Simulation summary

Formula	Space group	System	Theory	Remark	Result
CaCrP2O7	P-1	-	r2SCAN+U	-	bulk modulus 67 GPa
Rh2ZrIn	#139	-	DFT (r2SCAN)	-	plasma energy 4.5 eV; root mean square Fermi speed 0.67 ×10⁶ m/s; states of both spins at Fermi level 0.29 per eV per atom; electron phonon coupling lambda 0.21; transport electron phonon coupling 0.26; phonon energy below which half of the transport coupling lies 14 meV
K2BaHg2Se4	C2/m	-	r2SCAN+rVV10	-	energy above hull 30 meV/atom; cohesive energy 2.95 eV/atom; density 5.52 g/cm³; formation energy with spin-orbit coupling -1.138 eV/atom
SrFePuN3	P21/m	-	DFT (r2SCAN)	-	electron mass (along b) 3.0 m_e; electron mass (along c) 19 m_e
In2(C2O4)(SeO3)2·4H2O	P-1	holes	r2SCAN with spin–orbit coupling	-	Seebeck coefficient at 900 K (doping 1e+18 per cm³) 743 μV/K; Seebeck coefficient at 900 K (doping 1e+19 per cm³) 545 μV/K; Seebeck coefficient at 900 K (doping 1e+20 per cm³) 346 μV/K; Seebeck coefficient at 900 K (doping 1e+21 per cm³) 145 μV/K
cesium copper tribromide(110) slab	#20	outermost layer Cs, subsurface Br, from the bulk band edges	r2SCAN+rVV10	-	surface electron affinity 4.65 eV
Zr3InN	#63	-	DFT (r2SCAN)	-	electron phonon coupling lambda 0.34; three lowest branches share of lambda 19 %; superconducting temperature 0.00 K; superconducting temperature anisotropic 0.00 K; Sommerfeld coefficient with phonon enhancement 7.3 mJ/(K² mol of formula units); states of both spins at Fermi level 0.46 per eV per atom
Rb2Te2	#189	-	r2SCAN+rVV10	-	bulk modulus 14 GPa
MgTi2O2(PO4)2(10-1) slab	#14	outermost layer O, subsurface O, O, a half-occupied layer of P, O, O and Ti, from the bulk band edges	DFT (r2SCAN)	-	surface electron affinity 5.91 eV
ZnGaAlAs2S	#156	-	DFT (r2SCAN)	-	net moment 0.00 μB per atom
YSc2ZrAs4	#10	-	DFT (r2SCAN)	-	shear modulus 65.2 GPa; Young's modulus 160 GPa; Poisson ratio 0.23; density 5.54 g/cm³; hydrostatic bulk modulus 96.9 GPa; universal anisotropy index 0.49
LaRu2Si2N	I4/mmm	+3% uniaxial strain along [110]	hybrid DFT (HSE06)	without LO-TO splitting	top optical phonon 997 cm⁻¹
Pmc21 AlInN2(010) [wurtzite (10-10)] on Pmn21 Cu2HgSiSe4(110)	-	-	r2SCAN+rVV10	-	work of separation 0.90 J/m²; shortest distance across 1.94 Å; interface dipole -0.03 eV
Be13AsTe12	P-1	middle pair	PET-OMat-S+D3(BJ) (machine-learned potential)	-	interaction energy of the pair (negative for attraction) 0.351 eV
Y2Pd5Ag	#139	-	DFT (r2SCAN)	-	energy of formation -0.81 eV per atom
LaS deposited on GaSb(100)	-	-	r2SCAN with HSE06 band edges	this method failed its lab check	electron barrier 0.19 eV; hole barrier 0.34 eV
LuIn2Al	#123	-	HSE12s	doubtful	mean Fermi velocity 5.255 10⁵ m/s
F-43m TiNiSn(110)/P4mm BaTiO3(110)	-	-	r2SCAN+rVV10 with HSE06 band edges	-	valence offset (film less substrate) 3.06 eV; conduction offset (film less substrate) 0.37 eV
ordered Mg0.2Zn0.8Te	#82	-	DFT (r2SCAN)	-	density 5.19 g/cm³; energy above competing phases 9 meV/atom; cohesive energy 2.55 eV/atom
NbPtGa	P63/mmc	-	DFT (r2SCAN)	-	mean Bader charge (Nb) 1.17 e; mean Bader charge (Pt) -1.44 e; mean Bader charge (Ga) 0.26 e
Mg2Al2Se5	P-3m1	at 3 GPa	DD-RSH-CAM	-	calculated smallest direct gap 2.766 eV
P63/mmc Co(0001) on P63mc AlN(0001)A, fit 2	-	-	r2SCAN+rVV10	-	shortest distance across 2.06 Å
ordered Mg0.25Cd0.5Zn0.25	#225	-	PET-OMAD-S (machine-learned potential)	without LO-TO splitting	top optical phonon 205 cm⁻¹
C13H11BrN2O	#2	-	r2SCAN+rVV10	-	electrons per atom (filled shells, C 2p) 2.8; band centre from the valence band top (filled shells, C 2p) -5.28 eV; electrons per atom (filled shells, H 1s) 0.7; band centre from the valence band top (filled shells, H 1s) -6.21 eV; electrons per atom (filled shells, O 2p) 4.6; band centre from the valence band top (filled shells, O 2p) -4.92 eV
LaFe9Si4	#140	-	DFT (r2SCAN)	-	net moment 1.55 μB per atom
Na2CaNpCl8	P2/m	-	r2SCAN+rVV10	-	magnetisation 0.11 T
Sr2NbO4	I4/mmm	-	DFT (r2SCAN)	-	largest atomic moment 0.29 μB; magnetisation 0.00 T; size of the spin polarisation at Fermi level 0.00 %; lead of parallel spins over the best other order -6 meV per magnetic atom
ZrTe4Cl6	P-1	-	r2SCAN+rVV10	-	mean Bader basin volume (Zr) 11.7 Å³; mean Bader basin volume (Te) 35.6 Å³; mean Bader basin volume (Cl) 31.9 Å³
RbLuO2	R-3m	interstitial Lu, in the growth that favours it most	r2SCAN with HSE06 band edges	further charges may be stable	formation energy with Fermi level at valence band top (charge +1) 4.85 eV
Cs2CdU3O12	#166	-	hybrid DFT (HSE06)	-	calculated band gap 0.00 eV
Ag3IrCl8	#21	-	r2SCAN+rVV10	-	states at the Fermi level per eV per atom of its element (Ag 4d) 0.37; states at the Fermi level per eV per atom of its element (Ir 5d) 0.69; states at the Fermi level per eV per atom of its element (Cl 3p) 0.25
RuAl(110) deposited on Ca-terminated CaZrO3(010)	-	-	r2SCAN+rVV10	this method failed a lab check: a work of adhesion's change between two substrates	work of separation 1.16 J/m²; work of adhesion (at most twice the metal's surface energy) 1.16 J/m²; contact angle 125 degrees